Rh<sub>2</sub>LaSi<sub>2</sub> in I4/mmm
functional: r²SCAN with the coupling to phonons
γ (r2SCAN): 8.73 mJ/(mol K²)

PdPb3Bi2 in P4/nmm
functional: r²SCAN with the coupling to phonons
γ (r2SCAN): 18.02 mJ/(mol K²)

Ir5Si3 in R-3m
functional: r²SCAN with the coupling to phonons
γ (r2SCAN): 7.44 mJ/(mol K²)

CdBa in Pm-3m
functional: r²SCAN with the coupling to phonons
γ (r2SCAN): 4.81 mJ/(mol K²)